At the r2SCAN+rVV10 level, chalcopyrite AgInSe2 (I-42d) shows a pressure coefficient of the highest-frequency mode of 6.1 cm-1/GPa, a mode Grüneisen parameter γ of the highest optical phonon of 1.56, a smallest Gruneisen parameter of phonon modes at 50 cm-1 and above of -1.0 and a bulk modulus of elasticity of 54 GPa. Experiment gives it a bulk modulus of 42 GPa (chalcopyrite). At the r2SCAN+rVV10 level, Sb2Te5 (#12) shows a pressure coefficient of the highest-frequency mode of -5.5 cm-1/GPa, a mode Grüneisen parameter γ of the highest optical phonon of -0.17, a smallest Gruneisen parameter of phonon modes at 50 cm-1 and above of -1.0 and a bulk modulus of elasticity of 5.7 GPa. According to r2SCAN+U, KCrO2 (R-3m) has a pressure coefficient of the highest-frequency mode of 4.5 cm-1/GPa, a mode Grüneisen parameter γ of the highest optical phonon of 1.04, a smallest Gruneisen parameter of phonon modes at 50 cm-1 and above of 0.91 and a bulk modulus of elasticity of 129 GPa. According to r2SCAN+rVV10, barium disulfide (BaS2) (#15) has a pressure coefficient of the highest-frequency mode of 2.8 cm-1/GPa, a mode Grüneisen parameter γ of the highest optical phonon of 0.24, a smallest Gruneisen parameter of phonon modes at 50 cm-1 and above of 0.23 and a bulk modulus of elasticity of 40 GPa. According to r2SCAN+rVV10, Ca5Sb3F (#140) has a pressure coefficient of the highest-frequency mode of 13.2 cm-1/GPa, a mode Grüneisen parameter γ of the highest optical phonon of 1.89, a smallest Gruneisen parameter of phonon modes at 50 cm-1 and above of 0.5 and a bulk modulus of elasticity of 44 GPa. At the r2SCAN meta-GGA level, the Ti-Pd-Al compound Ti6Pd7Al16 (#225) shows a pressure coefficient of the highest-frequency mode of 4.4 cm-1/GPa, a mode Grüneisen parameter γ of the highest optical phonon of 1.52, a smallest Gruneisen parameter of phonon modes at 50 cm-1 and above of 0.9 and a bulk modulus of elasticity of 137 GPa. According to r2SCAN meta-GGA, molybdenum(III) sulfide (Mo2S3) (#11) has a pressure coefficient of the highest-frequency mode of 1.9 cm-1/GPa, a mode Grüneisen parameter γ of the highest optical phonon of 0.43, a smallest Gruneisen parameter of phonon modes at 50 cm-1 and above of 0.32 and a bulk modulus of elasticity of 105 GPa. At the r2SCAN+rVV10 level, Cu2CdGeTe2Se2 (#42) shows a pressure coefficient of the highest-frequency mode of 5.9 cm-1/GPa, a mode Grüneisen parameter γ of the highest optical phonon of 1.42, a smallest Gruneisen parameter of phonon modes at 50 cm-1 and above of -0.2 and a bulk modulus of elasticity of 60 GPa. According to r2SCAN+U, MgFe(CO3)2 (#2) has a pressure coefficient of the highest-frequency mode of 4.4 cm-1/GPa, a mode Grüneisen parameter γ of the highest optical phonon of 0.35, a smallest Gruneisen parameter of phonon modes at 50 cm-1 and above of -0.04 and a bulk modulus of elasticity of 116 GPa. At the r2SCAN meta-GGA level, μ-Nb7Co6 shows a pressure coefficient of the highest-frequency mode of 2.3 cm-1/GPa, a mode Grüneisen parameter γ of the highest optical phonon of 1.23 and a bulk modulus of elasticity of 171 GPa. According to r2SCAN meta-GGA, orthorhombic lanthanum scandium oxide (#62) has a pressure coefficient of the highest-frequency mode of 6.2 cm-1/GPa, a mode Grüneisen parameter γ of the highest optical phonon of 1.54, a smallest Gruneisen parameter of phonon modes at 50 cm-1 and above of -0.06 and a bulk modulus of elasticity of 167 GPa. At the r2SCAN meta-GGA level, Sr3Sc4O9 (strontium scandium oxide) (#146) shows a pressure coefficient of the highest-frequency mode of 7.2 cm-1/GPa, a mode Grüneisen parameter γ of the highest optical phonon of 1.32, a smallest Gruneisen parameter of phonon modes at 50 cm-1 and above of 0.49 and a bulk modulus of elasticity of 133 GPa.